{"compound": "hexagonal AsBa3N", "space_group": "#194", "method": "r²SCAN + spin-orbit coupling", "remark": "The undoped crystal's own electrons and holes change the coefficient by 10 μV/K or more up to 10¹⁸ per cm³ at 900 K, and the second set's often at heavier doping and lower temperature too. Those values hang on the gap, and on giving electrons and holes the same relaxation time. r2SCAN usually makes a gap too narrow. HSE06 gives these bands a gap of 1.40 eV", "intrinsic σ/τ along the a axis at 600 K [×10¹⁸ per Ω m s]": 0.00014, "intrinsic σ/τ along the a axis at 900 K [×10¹⁸ per Ω m s]": 0.0085, "intrinsic σ/τ along c at 600 K [×10¹⁸ per Ω m s]": 0.00014, "intrinsic σ/τ along c at 900 K [×10¹⁸ per Ω m s]": 0.0068}
{"compound": "NaCl-type SSn", "method": "r²SCAN + spin-orbit coupling", "remark": "The undoped crystal's own electrons and holes change the coefficient by 10 μV/K or more up to 10¹⁹ per cm³ at 300 K, up to 10²⁰ at 600 K and up to 10²⁰ at 900 K, and the second set's often at heavier doping and lower temperature too. Those values, of which some even have their sign reversed, hang on the gap, and on giving electrons and holes the same relaxation time. r2SCAN usually makes a gap too narrow. HSE06 gives these bands a gap of 0.15 eV", "σ/τ (undoped, 300 K) [×10¹⁸ per Ω m s]": 0.78, "σ/τ (undoped, 600 K) [×10¹⁸ per Ω m s]": 6.0, "σ/τ (undoped, 900 K) [×10¹⁸ per Ω m s]": 14}
{"compound": "pyrite-type PdSb2", "method": "r²SCAN + spin-orbit coupling", "remark": "The undoped crystal's own electrons and holes change the coefficient by 10 μV/K or more up to 10²¹ per cm³ at 300 K, up to 10²¹ at 600 K and up to 10²¹ at 900 K, and the second set's often at heavier doping and lower temperature too. Those values hang on the overlap, and on giving electrons and holes the same relaxation time. HSE06 gives these bands no gap", "σ/τ (undoped, 300 K) [×10¹⁸ per Ω m s]": 150, "σ/τ (undoped, 600 K) [×10¹⁸ per Ω m s]": 150, "σ/τ (undoped, 900 K) [×10¹⁸ per Ω m s]": 160}
{"compound": "monoclinic In2Te3", "space_group": "#9", "method": "HSE06 + spin-orbit coupling", "ratio of electrical conductivity to relaxation time along the highest-conductivity axis at 600 K without doping [×10¹⁸ per Ω m s]": 0.00014, "ratio of electrical conductivity to relaxation time along the highest-conductivity axis at 900 K without doping [×10¹⁸ per Ω m s]": 0.0070, "relaxation-time-normalized conductivity at 600 K (undoped, second-highest principal value) [×10¹⁸ per Ω m s]": 0.00011, "relaxation-time-normalized conductivity at 900 K (undoped, second-highest principal value) [×10¹⁸ per Ω m s]": 0.0058, "undoped electrical conductivity normalised by relaxation time τ (third principal axis, 600 K) [×10¹⁸ per Ω m s]": 9.3e-05, "undoped electrical conductivity normalised by relaxation time τ (third principal axis, 900 K) [×10¹⁸ per Ω m s]": 0.0052}
{"compound": "tetragonal CuIn5S4Se4", "space_group": "#111", "method": "r²SCAN + spin-orbit coupling", "remark": "The undoped crystal's own electrons and holes change the coefficient by 10 μV/K or more up to 10¹⁹ per cm³ at 600 K and up to 10²⁰ at 900 K, and the second set's often at heavier doping and lower temperature too. Those values, of which some even have their sign reversed, hang on the gap, and on giving electrons and holes the same relaxation time. r2SCAN usually makes a gap too narrow. HSE06 gives these bands a gap of 1.34 eV; The holes are so heavy that they may hop rather than move in bands, which the calculation assumes", "σ/τ (undoped, 600 K) [×10¹⁸ per Ω m s]": 0.035, "σ/τ (undoped, 900 K) [×10¹⁸ per Ω m s]": 0.41}
{"compound": "monoclinic Te3Th", "space_group": "#11", "method": "r²SCAN + spin-orbit coupling", "remark": "The undoped crystal's own electrons and holes change the coefficient by 10 μV/K or more up to 10¹⁹ per cm³ at 600 K and up to 10²⁰ at 900 K, and the second set's often at heavier doping and lower temperature too. Those values, of which some even have their sign reversed, hang on the gap, and on giving electrons and holes the same relaxation time. r2SCAN usually makes a gap too narrow", "σ/τ (undoped, 300 K) [×10¹⁸ per Ω m s]": 0.00021, "σ/τ (undoped, 600 K) [×10¹⁸ per Ω m s]": 0.096, "σ/τ (undoped, 900 K) [×10¹⁸ per Ω m s]": 0.99}
{"compound": "trigonal Ba2SrTe3", "space_group": "#164", "method": "r²SCAN + spin-orbit coupling", "σ/τ (undoped, 900 K) [×10¹⁸ per Ω m s]": 0.00022}
{"compound": "monoclinic AuSe3SrY", "space_group": "#11", "method": "r²SCAN + spin-orbit coupling", "remark": "The undoped crystal's own electrons and holes change the coefficient by 10 μV/K or more up to 10¹⁹ per cm³ at 600 K and up to 10¹⁹ at 900 K, and the second set's often at heavier doping and lower temperature too. Those values, of which some even have their sign reversed, hang on the gap, and on giving electrons and holes the same relaxation time. r2SCAN usually makes a gap too narrow. HSE06 gives these bands a gap of 0.91 eV", "σ/τ (undoped, 300 K) [×10¹⁸ per Ω m s]": 0.00076, "σ/τ (undoped, 600 K) [×10¹⁸ per Ω m s]": 0.10, "σ/τ (undoped, 900 K) [×10¹⁸ per Ω m s]": 0.64}
{"compound": "monoclinic AgRhS2", "space_group": "#11", "method": "r²SCAN + spin-orbit coupling", "remark": "The undoped crystal's own electrons and holes change the coefficient by 10 μV/K or more up to 10¹⁸ per cm³ at 600 K and up to 10¹⁹ at 900 K, and the second set's often at heavier doping and lower temperature too. Those values, of which some even have their sign reversed, hang on the gap, and on giving electrons and holes the same relaxation time. r2SCAN usually makes a gap too narrow. HSE06 gives these bands a gap of 1.62 eV", "σ/τ (undoped, 600 K) [×10¹⁸ per Ω m s]": 0.0049, "σ/τ (undoped, 900 K) [×10¹⁸ per Ω m s]": 0.15}
{"compound": "monoclinic RhSi", "space_group": "#14", "method": "HSE06 + spin-orbit coupling", "undoped electrical conductivity normalised by relaxation time τ (third principal axis, 300 K) [×10¹⁸ per Ω m s]": 19, "undoped electrical conductivity normalised by relaxation time τ (third principal axis, 600 K) [×10¹⁸ per Ω m s]": 21, "undoped electrical conductivity normalised by relaxation time τ (third principal axis, 900 K) [×10¹⁸ per Ω m s]": 26}
{"compound": "wurtz-stannite AgCd2GaSe4", "space_group": "Pmn21", "method": "r²SCAN + spin-orbit coupling", "remark": "The undoped crystal's own electrons and holes change the coefficient by 10 μV/K or more up to 10¹⁸ per cm³ at 900 K, and the second set's often at heavier doping and lower temperature too. Those values hang on the gap, and on giving electrons and holes the same relaxation time. r2SCAN usually makes a gap too narrow. HSE06 gives these bands a gap of 1.46 eV", "σ/τ (undoped, 600 K) [×10¹⁸ per Ω m s]": 0.00034, "σ/τ (undoped, 900 K) [×10¹⁸ per Ω m s]": 0.015}
{"compound": "trigonal AgNbO6Te", "space_group": "#163", "method": "r²SCAN + spin-orbit coupling", "remark": "The undoped crystal's own electrons and holes change the coefficient by 10 μV/K or more up to 10¹⁸ per cm³ at 600 K and up to 10¹⁹ at 900 K, and the second set's often at heavier doping and lower temperature too. Those values, of which some even have their sign reversed, hang on the gap, and on giving electrons and holes the same relaxation time. r2SCAN usually makes a gap too narrow. HSE06 gives these bands a gap of 1.99 eV", "intrinsic σ/τ along the a axis at 600 K [×10¹⁸ per Ω m s]": 0.0046, "intrinsic σ/τ along the a axis at 900 K [×10¹⁸ per Ω m s]": 0.13, "intrinsic σ/τ along c at 600 K [×10¹⁸ per Ω m s]": 0.0011, "intrinsic σ/τ along c at 900 K [×10¹⁸ per Ω m s]": 0.024}
{"compound": "hexagonal TeZn", "space_group": "#186", "method": "r²SCAN + spin-orbit coupling", "intrinsic σ/τ along the a axis at 900 K [×10¹⁸ per Ω m s]": 0.00017}
{"compound": "hexagonal Al3Ir", "space_group": "#194", "method": "HSE06 + spin-orbit coupling", "intrinsic σ/τ along the a axis at room temperature [×10¹⁸ per Ω m s]": 210, "intrinsic σ/τ along the a axis at 600 K [×10¹⁸ per Ω m s]": 210, "intrinsic σ/τ along the a axis at 900 K [×10¹⁸ per Ω m s]": 210, "intrinsic σ/τ along c at room temperature [×10¹⁸ per Ω m s]": 250, "intrinsic σ/τ along c at 600 K [×10¹⁸ per Ω m s]": 250, "intrinsic σ/τ along c at 900 K [×10¹⁸ per Ω m s]": 250}
{"compound": "Sn4GeSe5", "space_group": "I4", "method": "HSE06 + spin-orbit coupling", "σ/τ (undoped, 300 K) [×10¹⁸ per Ω m s]": 0.0071, "σ/τ (undoped, 600 K) [×10¹⁸ per Ω m s]": 0.46, "σ/τ (undoped, 900 K) [×10¹⁸ per Ω m s]": 2.4}
{"compound": "monoclinic As4Ba2Ga2Sr", "space_group": "#12", "method": "HSE06 + spin-orbit coupling", "ratio of electrical conductivity to relaxation time along the highest-conductivity axis at room temperature without doping [×10¹⁸ per Ω m s]": 0.0011, "ratio of electrical conductivity to relaxation time along the highest-conductivity axis at 600 K without doping [×10¹⁸ per Ω m s]": 0.23, "ratio of electrical conductivity to relaxation time along the highest-conductivity axis at 900 K without doping [×10¹⁸ per Ω m s]": 1.8, "relaxation-time-normalized conductivity at room temperature (undoped, second-highest principal value) [×10¹⁸ per Ω m s]": 0.00052, "relaxation-time-normalized conductivity at 600 K (undoped, second-highest principal value) [×10¹⁸ per Ω m s]": 0.096, "relaxation-time-normalized conductivity at 900 K (undoped, second-highest principal value) [×10¹⁸ per Ω m s]": 0.63}
{"compound": "monoclinic Ba2Bi4Ca3", "space_group": "#14", "method": "r²SCAN + spin-orbit coupling", "remark": "The undoped crystal's own electrons and holes change the coefficient by 10 μV/K or more up to 10¹⁸ per cm³ at 300 K, up to 10¹⁹ at 600 K and up to 10²⁰ at 900 K, and the second set's often at heavier doping and lower temperature too. Those values hang on the gap, and on giving electrons and holes the same relaxation time. r2SCAN usually makes a gap too narrow. HSE06 gives these bands a gap of 0.31 eV", "undoped electrical conductivity normalised by relaxation time τ (third principal axis, 300 K) [×10¹⁸ per Ω m s]": 0.020, "undoped electrical conductivity normalised by relaxation time τ (third principal axis, 600 K) [×10¹⁸ per Ω m s]": 0.47, "undoped electrical conductivity normalised by relaxation time τ (third principal axis, 900 K) [×10¹⁸ per Ω m s]": 1.4}
{"compound": "half-Heusler DyNiSb", "method": "HSE06", "σ/τ (undoped, 300 K) [×10¹⁸ per Ω m s]": 0.00091, "σ/τ (undoped, 600 K) [×10¹⁸ per Ω m s]": 0.18, "σ/τ (undoped, 900 K) [×10¹⁸ per Ω m s]": 1.3}
{"compound": "defect chalcopyrite Ga2HgTe4", "method": "r²SCAN + spin-orbit coupling", "remark": "The undoped crystal's own electrons and holes change the coefficient by 10 μV/K or more up to 10¹⁸ per cm³ at 900 K, and the second set's often at heavier doping and lower temperature too. Those values hang on the gap, and on giving electrons and holes the same relaxation time. r2SCAN usually makes a gap too narrow. HSE06 gives these bands a gap of 1.25 eV", "σ/τ (undoped, 600 K) [×10¹⁸ per Ω m s]": 0.00058, "σ/τ (undoped, 900 K) [×10¹⁸ per Ω m s]": 0.023}
{"compound": "MoSeS", "space_group": "P-6m2", "method": "HSE06 + spin-orbit coupling", "intrinsic σ/τ along the a axis at 600 K [×10¹⁸ per Ω m s]": 0.0011, "intrinsic σ/τ along the a axis at 900 K [×10¹⁸ per Ω m s]": 0.042, "intrinsic σ/τ along c at 600 K [×10¹⁸ per Ω m s]": 0.00012, "intrinsic σ/τ along c at 900 K [×10¹⁸ per Ω m s]": 0.0045}
{"compound": "BaMg2Pb2", "space_group": "P4/nmm", "method": "r²SCAN + spin-orbit coupling", "remark": "The undoped crystal's own electrons and holes change the coefficient by 10 μV/K or more up to 10²¹ per cm³ at 300 K, up to 10²¹ at 600 K and up to 10²¹ at 900 K, and the second set's often at heavier doping and lower temperature too. Those values, of which some even have their sign reversed, hang on the overlap, and on giving electrons and holes the same relaxation time. r2SCAN can close a real gap. HSE06 gives these bands no gap", "intrinsic σ/τ along the a axis at room temperature [×10¹⁸ per Ω m s]": 360, "intrinsic σ/τ along the a axis at 600 K [×10¹⁸ per Ω m s]": 340, "intrinsic σ/τ along the a axis at 900 K [×10¹⁸ per Ω m s]": 330, "intrinsic σ/τ along c at room temperature [×10¹⁸ per Ω m s]": 9.6, "intrinsic σ/τ along c at 600 K [×10¹⁸ per Ω m s]": 10, "intrinsic σ/τ along c at 900 K [×10¹⁸ per Ω m s]": 11}
{"compound": "tetragonal Ag2SnTe4Zn", "space_group": "#82", "method": "r²SCAN + spin-orbit coupling", "remark": "The undoped crystal's own electrons and holes change the coefficient by 10 μV/K or more up to 10¹⁹ per cm³ at 600 K and up to 10¹⁹ at 900 K, and the second set's often at heavier doping and lower temperature too. Those values, of which some even have their sign reversed, hang on the gap, and on giving electrons and holes the same relaxation time. r2SCAN usually makes a gap too narrow. HSE06 gives these bands a gap of 0.69 eV", "σ/τ (undoped, 300 K) [×10¹⁸ per Ω m s]": 0.0034, "σ/τ (undoped, 600 K) [×10¹⁸ per Ω m s]": 0.14, "σ/τ (undoped, 900 K) [×10¹⁸ per Ω m s]": 0.71}
{"compound": "orthorhombic BaMgSi", "space_group": "#62", "method": "r²SCAN + spin-orbit coupling", "remark": "The undoped crystal's own electrons and holes change the coefficient by 10 μV/K or more up to 10¹⁸ per cm³ at 300 K, up to 10¹⁹ at 600 K and up to 10²⁰ at 900 K, and the second set's often at heavier doping and lower temperature too. Those values hang on the gap, and on giving electrons and holes the same relaxation time. r2SCAN usually makes a gap too narrow. HSE06 gives these bands a gap of 0.37 eV", "intrinsic σ/τ along c at room temperature [×10¹⁸ per Ω m s]": 0.021, "intrinsic σ/τ along c at 600 K [×10¹⁸ per Ω m s]": 0.73, "intrinsic σ/τ along c at 900 K [×10¹⁸ per Ω m s]": 3.0}
{"compound": "monoclinic As4Ni3PdTiZr2", "space_group": "#6", "method": "r²SCAN + spin-orbit coupling", "remark": "The undoped crystal's own electrons and holes change the coefficient by 10 μV/K or more up to 10²⁰ per cm³ at 300 K, up to 10²¹ at 600 K and up to 10²¹ at 900 K, and the second set's often at heavier doping and lower temperature too. Those values, of which some even have their sign reversed, hang on the overlap, and on giving electrons and holes the same relaxation time. r2SCAN can close a real gap. HSE06 gives these bands no gap", "σ/τ (undoped, 300 K) [×10¹⁸ per Ω m s]": 16, "σ/τ (undoped, 600 K) [×10¹⁸ per Ω m s]": 20, "σ/τ (undoped, 900 K) [×10¹⁸ per Ω m s]": 25}
{"compound": "orthorhombic Ag5F2O4P", "space_group": "#38", "method": "HSE06 + spin-orbit coupling", "σ/τ (undoped, 900 K) [×10¹⁸ per Ω m s]": 0.0012}
{"compound": "arsenopyrite-type RhSb2", "method": "r²SCAN + spin-orbit coupling", "remark": "The undoped crystal's own electrons and holes change the coefficient by 10 μV/K or more up to 10¹⁹ per cm³ at 300 K, up to 10²⁰ at 600 K and up to 10²⁰ at 900 K, and the second set's often at heavier doping and lower temperature too. Those values, of which some even have their sign reversed, hang on the gap, and on giving electrons and holes the same relaxation time. HSE06 gives these bands a gap of 0.14 eV", "undoped electrical conductivity normalised by relaxation time τ (third principal axis, 300 K) [×10¹⁸ per Ω m s]": 0.40, "undoped electrical conductivity normalised by relaxation time τ (third principal axis, 600 K) [×10¹⁸ per Ω m s]": 3.2, "undoped electrical conductivity normalised by relaxation time τ (third principal axis, 900 K) [×10¹⁸ per Ω m s]": 8.5}
{"compound": "BiSe2", "space_group": "C2/m", "method": "HSE06 + spin-orbit coupling", "σ/τ (undoped, 600 K) [×10¹⁸ per Ω m s]": 0.0050, "σ/τ (undoped, 900 K) [×10¹⁸ per Ω m s]": 0.097}
{"compound": "orthorhombic Cu2C3N3H3I2", "space_group": "#36", "method": "r²SCAN + spin-orbit coupling", "remark": "The undoped crystal's own electrons and holes change the coefficient by 10 μV/K or more up to 10¹⁹ per cm³ at 900 K, and the second set's often at heavier doping and lower temperature too. Those values hang on the gap, and on giving electrons and holes the same relaxation time. r2SCAN usually makes a gap too narrow. HSE06 gives these bands a gap of 2.00 eV", "intrinsic σ/τ along the a axis at 600 K [×10¹⁸ per Ω m s]": 0.00012, "intrinsic σ/τ along the a axis at 900 K [×10¹⁸ per Ω m s]": 0.0042, "undoped conductivity σ along lattice vector b divided by scattering time τ at 600 K [×10¹⁸ per Ω m s]": 0.00064, "undoped conductivity σ along lattice vector b divided by scattering time τ at 900 K [×10¹⁸ per Ω m s]": 0.026, "intrinsic σ/τ along c at 600 K [×10¹⁸ per Ω m s]": 0.00060, "intrinsic σ/τ along c at 900 K [×10¹⁸ per Ω m s]": 0.028}